First-principles data

Al4TeSeS2Br4 in P1 / r2SCAN+D3(BJ) / conventional cell volume (12 atoms): 343.8 Å³ / volume per atom: 28.65 Å³
Cs2Mg(TeO3)2 in #166 / r2SCAN+rVV10 / conventional cell volume (hexagonal axes): 614.8 Å³ / number of formula units Z: 3
CsRbScInO4 in #10 / SevenNet-0 (machine-learned potential) / conventional cell volume: 132.1 Å³ / number of atoms in the cell: 8
Mo2SSe3 in #156 / PBE+D3(BJ) / conventional cell volume: 228.9 Å³ / number of formula units Z: 2 / volume per atom: 19.08 Å³
LiCuF4 in #14 / r2SCAN / conventional cell volume (Z = 2): 131.8 Å³
Heusler Rh2MnGe / SCAN / conventional cell volume (16 atoms): 217.1 Å³
AlInN2 in #166 / PET-OMat-S (machine-learned potential) / conventional cell volume (hexagonal axes): 128.4 Å³ / number of formula units Z: 3
galena (PbS) in Fm-3m / PBE / conventional cell volume (Z = 4): 216.0 Å³
SrSe2Te in #113 / MACE-MPA-0 (machine-learned potential) / conventional cell volume (Z = 2): 229.9 Å³
Ag3Cu3SnSb in #25 / PBEsol / conventional cell volume: 131.1 Å³ / number of formula units Z: 1 / volume per atom: 16.39 Å³
HfSnO4 in P-4m2 / PBEsol / conventional cell volume: 67.51 Å³ / number of atoms in the cell: 6 / volume per atom: 11.25 Å³
WRu8 in #139 / LDA / conventional cell volume: 241.0 Å³ / number of formula units Z: 2
PbCdSn2Sb4 in #82 / PBEsol / conventional cell volume (Z = 2): 594.7 Å³
HgSn4Se8 in #166 / r2SCAN+rVV10 / conventional cell volume (hexagonal axes, Z = 3): 1041 Å³
MoAl3 in #194 / EAM (force field) / conventional cell volume (8 atoms): 138.0 Å³ / volume per atom: 17.25 Å³
Ho2Al7 in #12 / PBE / conventional cell volume (Z = 2): 348.3 Å³ / volume per atom: 19.35 Å³